DFT results

At the DFT-r2SCAN level, Sr4Al6CrO16 in I-4m2, tetragonal shows a theoretical density of 3.23 g/cc.

According to DFT-r2SCAN, YIrSi(101) surface in Pnma, orthorhombic has a workfunction of 2.88 eV.

At the r2SCAN+SOC level, Zr2FeCo3 in P63/mmc shows a local orbital moment on Fe for spin quantisation along the c axis of 0.044 Bohr magnetons, a local orbital moment on Co for spin quantisation along the c axis of 0.070 Bohr magnetons and a Co orbital magnetic moment (spin quantization axis along [120]) of 0.067 Bohr magnetons.

At the DFT-r2SCAN level, Cu2BeSnS4 in I-42m, tetragonal shows a shear elastic modulus of 37.3 GPa, a Young's modulus E of 97.3 GPa, a Poisson's ratio ν of 0.30, a theoretical density of 4.34 g/cc, a bulk modulus (K) of 82.5 GPa and a universal elastic anisotropy index of 0.75.

At the PET-OMat-S (machine-learned potential) level, Sc2FeGaC in P4/mmm, tetragonal shows a ΔHf of -0.53 eV per atom.

According to DFT-r2SCAN, Hf3CrAl3Ge2 in P-62m, hexagonal has a bulk elastic modulus of 131 GPa.

At the DFT-PBEsol level, C40 tantalum digermanide shows a shear elastic modulus of 116 GPa and a Young's modulus E of 283 GPa.

According to PBEsol on HSE06 bands+SOC, Li2BeSi in F-43m has a directionally averaged electron mobility at 300 K of 289.6 cm2/V·s.